Calculated properties

According to r²SCAN+rVV10, a-Nb₀.₆₃Ti₀.₃₇O₂.₃₁₅ (remark: a learned potential made the glass) has a Cahill-Pohl minimum thermal conductivity at 300 K of 0.93 W/(m K), a Cahill-Pohl minimum thermal conductivity at high temperature of 1.0 W/(m K), a longitudinal speed of sound of 4.93 km/s and a transverse speed of sound of 2.77 km/s.

According to r²SCAN+rVV10, a-B-C-N-H (31 at.% C, 20 at.% N and 11 at.% H, balance B, density 3.148 g/cm³) (remark: a learned potential made the glass; the glass is under strong stress) has a Cahill-Pohl minimum thermal conductivity at 300 K of 2.0 W/(m K), a Cahill-Pohl minimum thermal conductivity at high temperature of 5.6 W/(m K), a longitudinal speed of sound of 15.0 km/s and a transverse speed of sound of 8.64 km/s.

According to r²SCAN+rVV10, a-SiYCaOxNy (Si:Y:Ca = 74:15:11, O:N = 52:48) (remark: a learned potential made the glass) has a Cahill-Pohl minimum thermal conductivity at 300 K of 1.3 W/(m K), a Cahill-Pohl minimum thermal conductivity at high temperature of 1.6 W/(m K), a longitudinal speed of sound of 7.20 km/s and a transverse speed of sound of 4.03 km/s.

According to r²SCAN+rVV10, a-Sb₀.₅₉Te₀.₂₃Se₀.₁₈ (remark: a learned potential made the glass; its conductivities tend to be high) has a Cahill-Pohl minimum thermal conductivity at 300 K of 0.26 W/(m K), a Cahill-Pohl minimum thermal conductivity at high temperature of 0.27 W/(m K), a longitudinal speed of sound of 2.36 km/s and a transverse speed of sound of 1.29 km/s.

At the r²SCAN+rVV10 level, a-Ti₀.₆₂Nb₀.₂₄Lu₀.₁₄O₂.₀₅ (remark: a learned potential made the glass) shows a Cahill-Pohl minimum thermal conductivity at 300 K of 1.0 W/(m K), a Cahill-Pohl minimum thermal conductivity at high temperature of 1.2 W/(m K), a longitudinal speed of sound of 5.37 km/s and a transverse speed of sound of 2.92 km/s.

At the r²SCAN+rVV10 level, a-Hf₀.₈₂Lu₀.₁₈O₁.₉₁ (remark: a learned potential made the glass) shows a Cahill-Pohl minimum thermal conductivity at 300 K of 0.90 W/(m K), a Cahill-Pohl minimum thermal conductivity at high temperature of 1.0 W/(m K), a longitudinal speed of sound of 4.74 km/s and a transverse speed of sound of 2.46 km/s.

According to r²SCAN+rVV10, amorphous Sb11Se82S7 (remark: a learned potential made the glass; its conductivities tend to be high) has a Cahill-Pohl minimum thermal conductivity at 300 K of 0.24 W/(m K), a Cahill-Pohl minimum thermal conductivity at high temperature of 0.25 W/(m K), a longitudinal speed of sound of 2.08 km/s and a transverse speed of sound of 1.12 km/s.

According to r²SCAN+rVV10, a-Al₀.₅₃Y₀.₄₇O₁.₅ (remark: a learned potential made the glass) has a Cahill-Pohl minimum thermal conductivity at 300 K of 1.1 W/(m K), a Cahill-Pohl minimum thermal conductivity at high temperature of 1.3 W/(m K), a longitudinal speed of sound of 6.21 km/s and a transverse speed of sound of 3.42 km/s.

At the r²SCAN+rVV10 level, a-Hf₀.₇₉Al₀.₁₅La₀.₀₆O₁.₈₉₅ (remark: a learned potential made the glass) shows a Cahill-Pohl minimum thermal conductivity at 300 K of 0.92 W/(m K), a Cahill-Pohl minimum thermal conductivity at high temperature of 1.0 W/(m K), a longitudinal speed of sound of 4.78 km/s and a transverse speed of sound of 2.49 km/s.

According to r²SCAN+rVV10, amorphous La63Al19Hf9Y9 oxynitride with 32% N (remark: a learned potential made the glass) has a Cahill-Pohl minimum thermal conductivity at 300 K of 0.73 W/(m K), a Cahill-Pohl minimum thermal conductivity at high temperature of 0.79 W/(m K), a longitudinal speed of sound of 4.55 km/s and a transverse speed of sound of 2.27 km/s.

According to r²SCAN+rVV10, a-In₀.₃₈Al₀.₂₉Sn₀.₁₇Ga₀.₁₆O₁.₅₈₅ (remark: a learned potential made the glass) has a Cahill-Pohl minimum thermal conductivity at 300 K of 1.1 W/(m K), a Cahill-Pohl minimum thermal conductivity at high temperature of 1.2 W/(m K), a longitudinal speed of sound of 5.73 km/s and a transverse speed of sound of 2.94 km/s.

According to r²SCAN+rVV10, a-Al₀.₆₅Ti₀.₁₉La₀.₁₆O₁.₅₉₅ (remark: a learned potential made the glass) has a Cahill-Pohl minimum thermal conductivity at 300 K of 1.2 W/(m K), a Cahill-Pohl minimum thermal conductivity at high temperature of 1.4 W/(m K), a longitudinal speed of sound of 6.49 km/s and a transverse speed of sound of 3.44 km/s.

According to r²SCAN+rVV10, a-Si₀.₇₉Ca₀.₂₁O₁.₇₉ (remark: a learned potential made the glass) has a Cahill-Pohl minimum thermal conductivity at 300 K of 1.0 W/(m K), a Cahill-Pohl minimum thermal conductivity at high temperature of 1.1 W/(m K), a longitudinal speed of sound of 5.60 km/s and a transverse speed of sound of 3.29 km/s.

At the r²SCAN+rVV10 level, a-Ge₀.₄₅As₀.₁₇Se₀.₃₈ (remark: a learned potential made the glass; its conductivities tend to be high) shows a Cahill-Pohl minimum thermal conductivity at 300 K of 0.40 W/(m K), a Cahill-Pohl minimum thermal conductivity at high temperature of 0.41 W/(m K), a longitudinal speed of sound of 3.07 km/s and a transverse speed of sound of 1.72 km/s.

At the r²SCAN+rVV10 level, a-H-N-B-Si (31 at.% N, 22 at.% B and 15 at.% Si, balance H, density 2.492 g/cm³) (remark: a learned potential made the glass) shows a Cahill-Pohl minimum thermal conductivity at 300 K of 1.9 W/(m K), a Cahill-Pohl minimum thermal conductivity at high temperature of 3.1 W/(m K), a longitudinal speed of sound of 10.1 km/s and a transverse speed of sound of 5.75 km/s.

At the r²SCAN+rVV10 level, amorphous Hf44Zr35Y21 oxynitride with 8% N (remark: a learned potential made the glass) shows a Cahill-Pohl minimum thermal conductivity at 300 K of 0.96 W/(m K), a Cahill-Pohl minimum thermal conductivity at high temperature of 1.1 W/(m K), a longitudinal speed of sound of 5.27 km/s and a transverse speed of sound of 2.71 km/s.

According to r²SCAN+rVV10, a-Si₀.₅₉Al₀.₂₄Ba₀.₁₇O₁.₇₁ (remark: a learned potential made the glass) has a Cahill-Pohl minimum thermal conductivity at 300 K of 0.93 W/(m K), a Cahill-Pohl minimum thermal conductivity at high temperature of 1.0 W/(m K), a longitudinal speed of sound of 5.15 km/s and a transverse speed of sound of 2.99 km/s.

According to r²SCAN+rVV10, a-HfSiOxNy (Hf:Si = 72:28, O:N = 50:50) (remark: a learned potential made the glass) has a Cahill-Pohl minimum thermal conductivity at 300 K of 0.96 W/(m K), a Cahill-Pohl minimum thermal conductivity at high temperature of 1.1 W/(m K), a longitudinal speed of sound of 5.04 km/s and a transverse speed of sound of 2.69 km/s.

According to r²SCAN+rVV10, a-C-Si-H-N (27 at.% Si, 15 at.% H and 10 at.% N, balance C, density 2.221 g/cm³) (remark: a learned potential made the glass) has a Cahill-Pohl minimum thermal conductivity at 300 K of 1.5 W/(m K), a Cahill-Pohl minimum thermal conductivity at high temperature of 2.2 W/(m K), a longitudinal speed of sound of 9.07 km/s and a transverse speed of sound of 5.29 km/s.

At the r²SCAN+rVV10 level, a-Ta₀.₈₄Hf₀.₁₆O₂.₄₂ (remark: a learned potential made the glass) shows a Cahill-Pohl minimum thermal conductivity at 300 K of 0.80 W/(m K), a Cahill-Pohl minimum thermal conductivity at high temperature of 0.86 W/(m K), a longitudinal speed of sound of 4.26 km/s and a transverse speed of sound of 2.29 km/s.

According to r²SCAN+rVV10, a-Al₀.₃₉B₀.₂₂Ca₀.₂Si₀.₁₉O₁.₄₉₅ (remark: a learned potential made the glass) has a Cahill-Pohl minimum thermal conductivity at 300 K of 1.2 W/(m K), a Cahill-Pohl minimum thermal conductivity at high temperature of 1.4 W/(m K), a longitudinal speed of sound of 6.26 km/s and a transverse speed of sound of 3.48 km/s.

According to r²SCAN+rVV10, a-La₀.₈₈Ti₀.₁₂O₁.₅₆ (remark: a learned potential made the glass) has a Cahill-Pohl minimum thermal conductivity at 300 K of 0.72 W/(m K), a Cahill-Pohl minimum thermal conductivity at high temperature of 0.78 W/(m K), a longitudinal speed of sound of 4.54 km/s and a transverse speed of sound of 2.24 km/s.

At the r²SCAN+rVV10 level, a-In₀.₀₆Ge₀.₂₃Se₀.₇₁ (remark: a learned potential made the glass; its conductivities tend to be high) shows a Cahill-Pohl minimum thermal conductivity at 300 K of 0.25 W/(m K), a Cahill-Pohl minimum thermal conductivity at high temperature of 0.26 W/(m K), a longitudinal speed of sound of 2.17 km/s and a transverse speed of sound of 1.17 km/s.

According to r²SCAN+rVV10, a-SiZrOxNy (Si:Zr = 90:10, O:N = 58:42) (remark: a learned potential made the glass) has a Cahill-Pohl minimum thermal conductivity at 300 K of 1.3 W/(m K), a Cahill-Pohl minimum thermal conductivity at high temperature of 1.7 W/(m K), a longitudinal speed of sound of 7.71 km/s and a transverse speed of sound of 4.39 km/s.

At the r²SCAN+rVV10 level, amorphous HfAlLaTiOx (Hf:Al:La:Ti = 48:25:16:11) (remark: a learned potential made the glass) shows a Cahill-Pohl minimum thermal conductivity at 300 K of 0.94 W/(m K), a Cahill-Pohl minimum thermal conductivity at high temperature of 1.1 W/(m K), a longitudinal speed of sound of 5.05 km/s and a transverse speed of sound of 2.65 km/s.

At the r²SCAN+rVV10 level, a-Si–C–N (44 at.% Si, 24 at.% C and 32 at.% N, density 2.489 g/cm³) (remark: a learned potential made the glass) shows a Cahill-Pohl minimum thermal conductivity at 300 K of 1.5 W/(m K), a Cahill-Pohl minimum thermal conductivity at high temperature of 2.1 W/(m K), a longitudinal speed of sound of 9.37 km/s and a transverse speed of sound of 5.75 km/s.

At the r²SCAN+rVV10 level, a-Si₀.₆₅La₀.₁₈Ti₀.₁₁Zr₀.₀₆O₁.₉₁ (remark: a learned potential made the glass) shows a Cahill-Pohl minimum thermal conductivity at 300 K of 0.89 W/(m K), a Cahill-Pohl minimum thermal conductivity at high temperature of 0.99 W/(m K), a longitudinal speed of sound of 4.95 km/s and a transverse speed of sound of 2.74 km/s.

At the r²SCAN+rVV10 level, a-Al₀.₇₇Zr₀.₂₃O₁.₆₁₅ (remark: a learned potential made the glass) shows a Cahill-Pohl minimum thermal conductivity at 300 K of 1.3 W/(m K), a Cahill-Pohl minimum thermal conductivity at high temperature of 1.7 W/(m K), a longitudinal speed of sound of 7.11 km/s and a transverse speed of sound of 3.91 km/s.

According to r²SCAN+rVV10, a-Si-N-H (29 at.% N and 28 at.% H, balance Si, density 2.331 g/cm³) (remark: a learned potential made the glass) has a Cahill-Pohl minimum thermal conductivity at 300 K of 1.4 W/(m K), a Cahill-Pohl minimum thermal conductivity at high temperature of 1.8 W/(m K), a longitudinal speed of sound of 7.85 km/s and a transverse speed of sound of 4.47 km/s.

According to r²SCAN+rVV10, a-Si₀.₃Sn₀.₂₇Ga₀.₂₃In₀.₂O₁.₇₈₅ (remark: a learned potential made the glass) has a Cahill-Pohl minimum thermal conductivity at 300 K of 0.94 W/(m K), a Cahill-Pohl minimum thermal conductivity at high temperature of 1.0 W/(m K), a longitudinal speed of sound of 5.00 km/s and a transverse speed of sound of 2.61 km/s.

At the r²SCAN+rVV10 level, a-Al₀.₅₇Bi₀.₄₃O₁.₅ (remark: a learned potential made the glass) shows a Cahill-Pohl minimum thermal conductivity at 300 K of 0.78 W/(m K), a Cahill-Pohl minimum thermal conductivity at high temperature of 0.84 W/(m K), a longitudinal speed of sound of 4.14 km/s and a transverse speed of sound of 2.31 km/s.

At the r²SCAN+rVV10 level, a-Ge₀.₂₂Se₀.₇₈ (remark: a learned potential made the glass; its conductivities tend to be high) shows a Cahill-Pohl minimum thermal conductivity at 300 K of 0.24 W/(m K), a Cahill-Pohl minimum thermal conductivity at high temperature of 0.24 W/(m K), a longitudinal speed of sound of 2.03 km/s and a transverse speed of sound of 1.10 km/s.